Simulation summary

Task: estimate the r2SCAN+U result for monoclinic Ti₁₀O₁₃ (space group C2/m).
Answer: total magnetic moment 0.00 μB per formula unit

Task: estimate the r2SCAN result for MoPo2O7 (space group P21/c).
Answer: total magnetic moment 0.00 μB per formula unit

Q: What does r2SCAN+U give for monoclinic NiBiSr₂O₆ (space group P2₁/c)?
A: The total magnetic moment is 1.0 μB per formula unit.

Task: estimate the r2SCAN+rVV10 result for orthorhombic Bi₂RbBrF₆ (space group Cmmm).
Answer: total magnetic moment 0.00 μB per formula unit

Q: What does r2SCAN give for orthorhombic SrBa₂O₃ (space group Immm)?
A: The total magnetic moment is 0.00 μB per formula unit.

Q: What does r2SCAN+rVV10 give for tetragonal CsF₃ (space group P4/mmm)?
A: The total magnetic moment is 0.00 μB per formula unit.

Q: What does HSE06 give for K2SiS3 (space group P-1)?
A: The total magnetic moment is 0.00 μB per formula unit.

Task: estimate the HSEsol result for tetragonal ZnCu₂Sr₂O₂S₂ (space group I4/mmm).
Answer: total magnetic moment 0.00 μB per formula unit

Task: estimate the r2SCAN result for tetragonal Ga₂Co₃ (space group I4/mmm) (remark: the magnetic order is undecided).
Answer: total magnetic moment 2.78 μB per formula unit

Q: What does r2SCAN give for rhombohedral CuCo₈Hf₃ (space group R3m)?
A: The total magnetic moment is 9.61 μB per formula unit.

Q: What does LDA+U give for murdochite-type MnMg₆O₈ (remark: other calculations of this phase find no net moment)?
A: The total magnetic moment is 3.0 μB per formula unit.

Task: estimate the r2SCAN result for monoclinic Co₇MgO₈ (space group Cm) (remark: another spin order may be lower).
Answer: total magnetic moment 2.99 μB per formula unit